Calculated properties

Zn16Hg8Mg7SrSe32 [P-42m]
functional: HSEsol
E_f: -0.85 eV per atom